Simulation summary

We ran DFT (r2SCAN) on Sb4O5Br2 (space group P21/c) and found that its Sb 5s orbital occupancy per atom is 1.6, its normalized first moment of the occupied Sb 5s projected density of states about the VBM is -6.63 eV, its Sb 5p orbital occupancy per atom is 1.5, its normalized first moment of the occupied Sb 5p projected density of states about the VBM is -4.04 eV, its O 2p orbital occupancy per atom is 5.0 and its normalized first moment of the occupied O 2p projected density of states about the VBM is -3.91 eV.

We ran DFT (r2SCAN) on gadolinium oxyorthosilicate (space group C2/c) and found that its Gd 5d orbital occupancy per atom is 1.1, its normalized first moment of the occupied Gd 5d projected density of states about the VBM is -2.41 eV, its Gd 4f orbital occupancy per atom is 7.1, its normalized first moment of the occupied Gd 4f projected density of states about the VBM is -2.02 eV, its Si 3p orbital occupancy per atom is 0.9 and its normalized first moment of the occupied Si 3p projected density of states about the VBM is -3.86 eV.

When ordered Sc₀.₅In₀.₅N (space group R3̄m) is calculated with mBJ, the electron band mass is 0.87 m_e.

We ran r2SCAN+rVV10 on HfSeS (space group P3m1) and found that its D_calc is 6.74 g cm⁻³, its energy relative to the most stable decomposition products is 2 meV/atom and its cohesive energy E_c is 5.83 eV atom⁻¹.

When Hf₄CoZn₃ (space group P4/mmm) is calculated with DFT (r2SCAN), the volume-normalized absorption cross section of a small nanosphere in water (400–700 nm) is 13 μm²/μm³ and the volume-normalized absorption cross section of a small nanosphere in water (700–1350 nm) is 4.1 μm²/μm³.

When I4mm Pb2ZrTiO6(100) [perovskite (110)] on Fd-3m Si(100) is calculated with r2SCAN+rVV10, the shortest interatomic distance across the interface is 1.66 angstrom.

When LiEu2(CN2)I3 (space group Fd-3m) is calculated with DFT (r2SCAN), the average phonon frequency of the Li atoms is 220 cm⁻¹, the average phonon frequency of the Eu atoms is 79 cm⁻¹, the average phonon frequency of the C atoms is 843 cm⁻¹, the average phonon frequency of the N atoms is 549 cm⁻¹ and the average phonon frequency of the I atoms is 72 cm⁻¹.

When K₄ZnSb₂ (space group R3̄m) is calculated with r2SCAN+SOC, the reciprocal of the direction-averaged inverse hole effective mass is 1.821 m_e.

When C₈H₁₀BaN₄O₈ (space group P1̄) is calculated with hybrid DFT (HSE06), the calculated minimum direct band gap is 4.79 eV and the calculated energy gap including spin-orbit interaction is 4.77 eV.

We ran DFT (r2SCAN) on Ca4Rh (space group Pm-3m) and found that its spectral position of the reflectivity minimum is 460 nm and its reflectivity at the dip is 44 %.

We ran DFT (r2SCAN) on MgInGaO₄ (space group R3m) and found that its D_calc is 5.57 g cm⁻³, its energy relative to the most stable decomposition products is 31 meV/atom and its cohesive energy E_c is 4.85 eV atom⁻¹.

When electrons in Sc2In4O9 (space group P-3c1) is calculated with r2SCAN+SOC, the Seebeck coefficient α for a doping density of 1e+18/cm³ at 600 K is -440 μV K⁻¹, the Seebeck coefficient α for a doping density of 1e+19/cm³ at 600 K is -248 μV K⁻¹ and the Seebeck coefficient α for a doping density of 1e+20/cm³ at 600 K is -92 μV K⁻¹.

When AgCuO₂ (space group P2₁/c) (strained +1.8% in shear between [100] and [010]) is calculated with DFT (r2SCAN), the calculated band gap is 0.00 eV.

We ran r2SCAN+rVV10 with HSE06 band edges on P4/mmm MnPd(001) on Pnma Sb2Se3(100) (remark: this method failed a lab check: a barrier's change between two metals on one substrate) and found that its n-type SBH is 0.0384 eV and its p-type SBH is 1.30 eV.

We ran r2SCAN+U on BaTbMn₂O₆ (space group P2₁/c) (remark: 4f levels left out) and found that its non-4f contribution to the total magnetic moment is 7 μB per formula unit, its μ₀M (excl. 4f moments) is 0.70 T and its degree of spin polarisation at the Fermi energy in per cent (4f moments omitted) is 100.

We ran r2SCAN+rVV10 on BaGaSbF (space group P4/nmm) and found that its Sb 5s orbital occupancy per atom is 1.6, its occupied Sb 5s band centre relative to E_F is -9.79 eV, its Sb 5p orbital occupancy per atom is 3.7, its occupied Sb 5p band centre relative to E_F is -3.38 eV, its F 2p orbital occupancy per atom is 5.7 and its occupied F 2p band centre relative to E_F is -6.64 eV.

We ran DFT (r2SCAN) on LaBiO₄ (space group P2₁/c) and found that its bulk modulus is 125 GPa.

We ran RPBE on the (101) surface of MnP-type tungsten phosphide and found that its RPBE molecular adsorption energy of CO₂ is -0.44 eV.

When WNiRh2 (space group Pmmn) is calculated with DFT (r2SCAN) (remark: metallic, and in good metals electrons carry most of the heat), the K/μ is 2.63, the longitudinal wave velocity is 5.63 km/s, the v_t is 2.83 km/s, the v_m is 3.18 km/s, the Debye characteristic temperature is 399 K and the minimum lattice thermal conductivity κ_min is 1.1 W/mK.

When CuAgS2C2O6F6 (space group R3) is calculated with SevenNet-0+D3(BJ) (machine-learned potential), the cell volume per atom is 13.4 Å3/atom.

We ran DFT (r2SCAN) on CaAsP₂ (space group P1̄) and found that its G is 30.8 GPa, its modulus of elasticity is 77.2 GPa, its Poisson coefficient is 0.25, its D_calc is 3.45 g cm⁻³, its hydrostatic bulk modulus is 51.5 GPa and its elastic anisotropy (universal index) is 2.4.

When Al₅InP₂As₄ (space group P3m1) (+2% strain applied along the [11̄00] axis) is calculated with DFT (LDA), the calculated band gap is 0.66 eV.

We ran DFT (r2SCAN) on HfWMn (space group Imma) and found that its G is 87.7 GPa, its modulus of elasticity is 227 GPa, its Poisson coefficient is 0.29, its D_calc is 14 g cm⁻³, its hydrostatic bulk modulus is 181 GPa and its elastic anisotropy (universal index) is 0.20.

When Zr₁₅RuO₃₂ (space group P1) is calculated with DFT (r2SCAN), the bulk modulus is 228 GPa.